First-principles data

[DFT (PBEsol)] K2PdF4 (P4/mmm): unit cell volume (7 atoms) = 126.5 Å³
[EAM (force field)] rhombohedral intermetallic NiPt (R-3m): unit cell volume (hexagonal axes, Z = 3) = 75.92 Å³
[r2SCAN meta-GGA] tetragonal intermetallic Sc2HfIn (P4/mmm): conventional cell volume = 91.13 Å³, number of atoms in the cell = 4
[BLYP] orthorhombic lutetium ruthenium rhodium boride (LuRu2RhB2) (Cmmm): unit cell volume (12 atoms) = 163.6 Å³, volume per atom = 13.63 Å³
[DFT (PBEsol)] tetragonal ordered Hf0.5Ti0.5O2 (I-4m2): unit cell volume = 150.8 Å³, number of atoms in the cell = 12
[optB86b-vdW] orthorhombic lead tin fluoride (PbSnF8) (Cmmm): unit cell volume (Z = 2) = 284.4 Å³
[r2SCAN+D3(BJ)] monoclinic digallium tetraiodide (C2/m) (remark: doubtful: it relaxed to a cell whose proportions differ from the given one's by over 8%): cell volume V = 501.0 Å³, number of formula units Z = 4
[DFT (PBEsol)] AuIn2AsS2 (I-4m2): unit cell volume = 301.3 Å³, number of formula units Z = 2